First-principles data

| Formula | Symmetry | Functional | Remark | Result |
|---|---|---|---|---|
| Au2Br3ClZn | Ima2 | r²SCAN+rVV10 | - | volume of the conventional unit cell (Z = 4) 774.2 Å³ |
| Bi3NiPt | P2_1/m | r²SCAN | - | volume of the conventional unit cell 235.1 Å³; number of atoms in the cell 10 |
| Fr2NaTlF6 | Fm-3m | PET-MAD-S 1.6 (machine-learned potential) | - | volume of the conventional unit cell 747.5 Å³; number of atoms in the cell 40; volume per atom 18.69 Å³ |
| LaNbSe4 | P2/c | PBEsol | - | volume of the conventional unit cell 309.9 Å³; number of formula units Z 2; volume per atom 25.82 Å³ |
| Rb2As3 | Fmmm | r²SCAN+rVV10 | - | volume of the conventional unit cell 1381 Å³; number of formula units Z 8 |
| Ag2AlGaS2Te2 | P1 | PBEsol | - | volume of the conventional unit cell (8 atoms) 199.6 Å³ |
| O4VW | P2/m | PBE | - | volume of the conventional unit cell 64.78 Å³; number of atoms in the cell 6 |
| Ir4Sn3Sr2Zn | P-4m2 | r²SCAN | - | volume of the conventional unit cell 214.1 Å³; number of formula units Z 1; volume per atom 21.41 Å³ |
| IrTi8W2 | C2/m | PBEsol | - | volume of the conventional unit cell (22 atoms) 345.8 Å³ |
| Al4Lu2NiSi2 | I4/mmm | rMS-RPBEl | - | volume of the conventional unit cell (Z = 2) 312.4 Å³; volume per atom 17.36 Å³ |
| ZrNi2Si6 | Immm | SevenNet-l3i5 (machine-learned potential) | doubtful: it relaxed to a cell whose proportions differ from the given one's by over 8% | volume of the conventional unit cell (18 atoms) 265.0 Å³ |
| AlN3Sc2 | C2/m | PBE | - | volume of the conventional unit cell 253.5 Å³; number of atoms in the cell 24; volume per atom 10.56 Å³ |
| Ca2Mg5Zn5 | Pmmm | r²SCAN | - | volume of the conventional unit cell (12 atoms) 251.8 Å³ |
| YCoMnO5 | P-1 | r²SCAN+U | - | volume of the conventional unit cell (16 atoms) 186.1 Å³ |
| N2SnSr | P4/nmm | AM05 | - | volume of the conventional unit cell 135.4 Å³; number of atoms in the cell 8 |
| HfO6Pb2Ti | Cm | SCAN+rVV10 | - | volume of the conventional unit cell 278.4 Å³; number of formula units Z 2; volume per atom 13.92 Å³ |
| Ca2Gd2O5 | Cmcm | r²SCAN | - | volume of the conventional unit cell (Z = 4) 517.0 Å³ |
| K3Ce3UTe8 | R-3m | r²SCAN+rVV10 | - | volume of the conventional unit cell (hexagonal axes) 1784 Å³; number of atoms in the cell 45 |
| NbO8Ru3 | C2/m | r²SCAN | - | volume of the conventional unit cell (24 atoms) 260.3 Å³ |
| Ta3W2 | I4/mmm | PET-MAD-S 1.6 (machine-learned potential) | - | volume of the conventional unit cell (Z = 2) 170.9 Å³ |
| Co3P2Rh2Sr | Cm | vdW-DF3-opt2 | - | volume of the conventional unit cell (16 atoms) 227.8 Å³ |
| Mg3S2Se | Immm | LDA | - | volume of the conventional unit cell 218.6 Å³; number of atoms in the cell 12; volume per atom 18.22 Å³ |
| Ge2N4Sn | P2_1/m | PET-OMat-S+D3(BJ) (machine-learned potential) | - | volume of the conventional unit cell 194.2 Å³; number of atoms in the cell 14 |
| HfNTa2 | P4/nmm | r²SCAN | - | volume of the conventional unit cell 120.8 Å³; number of formula units Z 2 |
| Ra2CoNbO6 | I4/mmm | r²SCAN+U | - | volume of the conventional unit cell 280.0 Å³; number of formula units Z 2 |
| Ba7BeBr48Ca16 | Cm | r²SCAN0 | - | volume of the conventional unit cell (Z = 2) 5269 Å³ |
| C16H22CdN4O8 | P-1 | r²SCAN+rVV10 | - | volume of the conventional unit cell 465.1 Å³; number of formula units Z 1 |
| Al3PdSr | Fmm2 | HSE03 | - | volume of the conventional unit cell 419.3 Å³; number of formula units Z 4 |
| B4Mn2W | Immm | MACE-MPA-0 (machine-learned potential) | - | volume of the conventional unit cell 116.6 Å³; number of atoms in the cell 14 |
| PdPtSi2 | Pm | r²SCAN | - | volume of the conventional unit cell (Z = 4) 239.3 Å³; volume per atom 14.96 Å³ |
| Co4MnTi3 | Im-3m | PET-OMat-S (machine-learned potential) | - | volume of the conventional unit cell 206.3 Å³; number of atoms in the cell 16 |
| Cs6PdRbTe2 | P1 | PBE | - | volume of the conventional unit cell (Z = 2) 1224 Å³; volume per atom 61.22 Å³ |